At the SevenNet-l3i5 (machine-learned potential) level, trigonal PdCuIn (space group P3m1) shows a unit cell volume of 98.08 Å³, a number of formula units Z of 2 and a volume per atom of 16.35 Å³.
According to r²SCAN, trigonal Ni<sub>2</sub>Ga<sub>3</sub> (space group P-3m1) has a unit cell volume of 136.3 Å³ and a number of atoms in the cell of 10.
According to r²SCAN, monoclinic Ca<sub>2</sub>Sc<sub>2</sub>O<sub>5</sub> (space group P2<sub>1</sub>/m) has a unit cell volume of 881.3 Å³ and a number of atoms in the cell of 72.
According to GGA-PBEsol, tetragonal La<sub>4</sub>AgAl (space group P4/mmm) has a unit cell volume of 170.1 Å³ and a number of formula units Z of 1.
At the GGA-PBEsol level, CrW2CN2 (space group I4/mmm) shows a unit cell volume (12 atoms) of 115.6 Å³.
According to r²SCAN, ε-FeSi (space group P213) has a unit cell volume of 85.36 Å³ and a number of atoms in the cell of 8.
According to r²SCAN, tetragonal ZnCN<sub>2</sub> (space group I-4m2) has a unit cell volume (Z = 2) of 103.9 Å³.
According to r2SCAN-L, Ru2GaAlGe (space group I4mm) has a unit cell volume (Z = 2) of 139.7 Å³ and a volume per atom of 13.97 Å³.
According to GGA-PBEsol, KVO2 (space group I-42d) has a unit cell volume (Z = 4) of 243.2 Å³.
At the r2SCAN+rVV10 level, monoclinic KHgScSe<sub>3</sub> (space group P2<sub>1</sub>/m) shows a unit cell volume of 332.4 Å³ and a number of atoms in the cell of 12.
At the PET-MAD (a learned potential that was trained on r2SCAN), at its own relaxed structure and not DFT's level, orthorhombic Ir<sub>2</sub>S<sub>3</sub> (space group Pbcn) shows a unit cell volume (20 atoms) of 317.4 Å³.
According to r2SCAN+rVV10, orthorhombic Ge<sub>2</sub>(SH)<sub>2</sub>S<sub>3</sub> (space group Fdd2) has a unit cell volume of 1644 Å³ and a number of formula units Z of 8.
At the r2SCAN+D4 level, rhombohedral InTe (space group R3m) shows a unit cell volume (hexagonal axes) of 435.6 Å³ and a number of formula units Z of 6.
At the r²SCAN level, cubic Sc<sub>12</sub>Pd<sub>6</sub>Bi (space group Im-3) shows a unit cell volume of 811.3 Å³ and a number of atoms in the cell of 38.
According to r2SCAN+SOC, monoclinic In<sub>6</sub>AsPS<sub>4</sub> (space group C2/m) has a unit cell volume of 526.9 Å³ and a number of atoms in the cell of 24.
According to r2SCAN+rVV10, monoclinic (NH<sub>4</sub>)<sub>3</sub>Si<sub>4</sub>H<sub>8</sub>Cl<sub>3</sub> (space group P2) has a unit cell volume of 332.7 Å³ and a number of atoms in the cell of 30.
According to PET-OMat-S (machine-learned potential), rhombohedral Ti<sub>2</sub>SiC (space group R3m) has a unit cell volume (hexagonal axes, Z = 3) of 156.1 Å³.
According to r²SCAN, monoclinic ZnUO<sub>4</sub> (space group P2<sub>1</sub>/c) has a unit cell volume of 157.7 Å³ and a number of formula units Z of 2.
According to SevenNet-l3i5 (machine-learned potential), trigonal Al<sub>4</sub>N<sub>2</sub>PAs (space group P3m1) has a unit cell volume of 124.3 Å³ and a number of atoms in the cell of 8.
At the r²SCAN level, tetragonal Rh<sub>4</sub>Ga<sub>3</sub>Sn (space group P4/mmm) shows a unit cell volume of 115.2 Å³, a number of formula units Z of 1 and a volume per atom of 14.40 Å³.
At the MACE-MPA-0 (machine-learned potential) level, cubic NiIn<sub>2</sub>S<sub>4</sub> (space group Fd-3m) (remark: not the ground state) shows a unit cell volume of 1161 Å³ and a number of formula units Z of 8.
At the r²SCAN level, trigonal Pt<sub>2</sub>BeAl<sub>2</sub> (space group P-3m1) shows a unit cell volume of 73.55 Å³ and a number of formula units Z of 1.
According to r²SCAN, A15 Mo3Ga (space group Pm-3n) has a unit cell volume of 120.5 Å³ and a number of atoms in the cell of 8.
According to r2SCAN+rVV10, tetragonal YScAg<sub>4</sub> (space group P4/mmm) has a unit cell volume (6 atoms) of 117.3 Å³.
At the GGA-PBEsol level, monoclinic Pb<sub>6</sub>SSe<sub>2</sub>Te<sub>3</sub> (space group C2/m) shows a unit cell volume (24 atoms) of 727.3 Å³.
According to GGA-PBEsol, monoclinic TaOBr<sub>3</sub> (space group P2<sub>1</sub>/m) has a unit cell volume (Z = 4) of 673.4 Å³.
At the GGA-PBEsol level, trigonal BAlNP (space group P3m1) shows a unit cell volume (8 atoms) of 91.55 Å³ and a volume per atom of 11.44 Å³.
According to HSEsol, SrCaGe (space group Pnma) has a unit cell volume (Z = 4) of 358.9 Å³.
At the rev-vdW-DF2 level, Cr3CoS4Br4 (space group Amm2) shows a unit cell volume of 512.9 Å³, a number of formula units Z of 2 and a volume per atom of 21.37 Å³.
According to r²SCAN, monoclinic Hf<sub>2</sub>Co<sub>2</sub>Zn<sub>3</sub> (space group C2/m) has a unit cell volume (Z = 2) of 211.3 Å³.
At the r²SCAN level, Ca3Ta2O8 (space group R-3m) shows a unit cell volume (hexagonal axes, 39 atoms) of 563.8 Å³.
According to MACE-MPA-0 (machine-learned potential), In3GaAs4 (space group Pmm2) has a unit cell volume (8 atoms) of 225.9 Å³.